When La3Mg7Cu4 in C2/m is calculated with r2SCAN, the electron occupation of the 5d subshell per lanthanum atom is 2.9, the lanthanum 5d band centre (filled states only, Fermi level at zero) is -1.68 eV, the electron occupation of the 4f subshell per lanthanum atom is 0.1, the lanthanum 4f band centre (filled states only, Fermi level at zero) is -1.24 eV, the electron occupation of the 3d subshell per copper atom is 9.8 and the copper 3d band centre (filled states only, Fermi level at zero) is -3.09 eV. When Ca$_{2}$Au$_{8}$Zn$_{3}$Ga in C222, orthorhombic is calculated with r2SCAN, the electron occupation of the 5d subshell per gold atom is 9.8, the gold 5d band centre (filled states only, Fermi level at zero) is -4.83 eV, the electron occupation of the 3d subshell per zinc atom is 10, the zinc 3d band centre (filled states only, Fermi level at zero) is -7.70 eV, the electron occupation of the 4s subshell per gallium atom is 1.5 and the gallium 4s band centre (filled states only, Fermi level at zero) is -6.78 eV. When Y$_{5}$Ta$_{2}$C$_{7}$ in Cmmm, orthorhombic is calculated with r2SCAN, the electron occupation of the 4d subshell per yttrium atom is 1.9, the yttrium 4d band centre (filled states only, Fermi level at zero) is -2.80 eV, the electron occupation of the 5d subshell per tantalum atom is 3.6, the tantalum 5d band centre (filled states only, Fermi level at zero) is -2.91 eV, the electron occupation of the 2p subshell per carbon atom is 3.3 and the carbon 2p band centre (filled states only, Fermi level at zero) is -3.41 eV. When Co$_{5}$Pt in P-62m, hexagonal is calculated with r2SCAN, the electron occupation of the 3d subshell per cobalt atom is 7.7, the cobalt 3d band centre (filled states only, Fermi level at zero) is -2.68 eV, the electron occupation of the 5d subshell per platinum atom is 9.0 and the platinum 5d band centre (filled states only, Fermi level at zero) is -4.37 eV. We ran r2SCAN on AgZnSn in C2/m, monoclinic and found that its electron occupation of the 4d subshell per silver atom is 9.8, its silver 4d band centre (filled states only, Fermi level at zero) is -5.30 eV, its electron occupation of the 3d subshell per zinc atom is 10, its zinc 3d band centre (filled states only, Fermi level at zero) is -7.84 eV, its electron occupation of the 5s subshell per tin atom is 1.7 and its tin 5s band centre (filled states only, Fermi level at zero) is -7.14 eV. When GeAsTe$_{3}$ in P2$_{1}$/m, monoclinic is calculated with r2SCAN+rVV10, the electron occupation of the 4s subshell per germanium atom is 1.7, the germanium 4s band centre (filled states only, Fermi level at zero) is -7.85 eV, the electron occupation of the 4p subshell per germanium atom is 2.3, the germanium 4p band centre (filled states only, Fermi level at zero) is -4.26 eV, the electron occupation of the 4s subshell per arsenic atom is 1.9 and the arsenic 4s band centre (filled states only, Fermi level at zero) is -10.80 eV. When V$_{6}$PtAs in Pm-3, cubic is calculated with r2SCAN, the electron occupation of the 4p subshell per arsenic atom is 3.8 and the arsenic 4p band centre (filled states only, Fermi level at zero) is -4.99 eV. We ran r2SCAN on Nd$_{3}$Ni$_{2}$Sn$_{7}$ in Cmmm, orthorhombic and found that its electron occupation of the 5p subshell per tin atom is 2.7 and its tin 5p band centre (filled states only, Fermi level at zero) is -3.09 eV.